Computed values

HfIrSi₅ [P4/mmm]; PET-MAD-S 1.6 (machine-learned potential); unit-cell volume (7 atoms) 109.8 Å³
RbBr [Pm3̄m]; DFT-r2SCAN; unit-cell volume (2 atoms) 70.36 Å³
Sc₅FeCu₄ [P4/mmm]; DFT-r2SCAN; unit-cell volume (10 atoms) 169.3 Å³
CoNi2Si3 [P4/mmm]; DFT-PBEsol; unit-cell volume (Z = 1) 64.64 Å³
CsRb₂Rh [Fm3̄m]; DFT-r2SCAN; unit-cell volume 598.7 Å³; number of formula units Z 4
Re3B [Cmcm]; r2SCAN+D4; unit-cell volume (Z = 4) 196.0 Å³
CsLaSe₂O₈ [P3̄m1]; DFT-PBEsol; unit-cell volume (Z = 1) 258.3 Å³
Mg₂ZnBN₃ [P6₃/mmc]; DFT-r2SCAN; unit-cell volume (Z = 2) 169.3 Å³; volume per atom 12.09 Å³
Nb₂Pd₃ [Immm]; DFT-PBEsol; unit-cell volume 155.2 Å³; number of formula units Z 2
Lu₄BiSb₃ [Pm3̄m]; DFT-r2SCAN; unit-cell volume (Z = 1) 227.8 Å³; volume per atom 28.48 Å³
BaPF [P2₁/m]; DFT-r2SCAN; unit-cell volume 299.4 Å³; number of formula units Z 4; volume per atom 24.95 Å³
α-Ti [P6₃/mmc]; DFT-r2SCAN; unit-cell volume (2 atoms) 34.61 Å³
MgGe₂TeO₆ [Fm3̄m]; LAK; unit-cell volume 482.2 Å³; number of formula units Z 4; volume per atom 12.06 Å³
CuTaO₃ [R3̄]; DFT-HSE06; unit-cell volume (hexagonal axes) 362.7 Å³; number of atoms in the cell 30
Ti₅WC₃ [P3m1]; DFT-PBEsol; unit-cell volume (9 atoms) 114.2 Å³
MgTaO3 [Pm-3m]; DFT-PBEsol; unit-cell volume (5 atoms) 62.53 Å³; volume per atom 12.51 Å³
ordered WIn₀.₅Ga₀.₅O₄ [Imm2]; DFT-HSE06; unit-cell volume (24 atoms) 270.1 Å³
In₂GaNAs₂ [Imm2]; optB88-vdW; unit-cell volume 273.2 Å³; number of formula units Z 2
CSi2 [P3m1]; DFT-PBEsol; unit-cell volume (6 atoms) 75.90 Å³; volume per atom 12.65 Å³
CaCdGe₂As₄ [P1]; DFT-r2SCAN; unit-cell volume 606.1 Å³; number of formula units Z 3; volume per atom 25.25 Å³
YScGaN3 [P3m1]; DFT-PBEsol; unit-cell volume (Z = 1) 69.49 Å³
LaGe [Cmcm]; MACE-MPA-0 (machine-learned potential); unit-cell volume (8 atoms) 233.8 Å³
Pb₅C₃Ge₂ [I4̄m2]; DFT-PBEsol; unit-cell volume 465.5 Å³; number of formula units Z 2
Hf5ON4 [I4/m]; DFT-r2SCAN; unit-cell volume (Z = 2) 232.4 Å³; volume per atom 11.62 Å³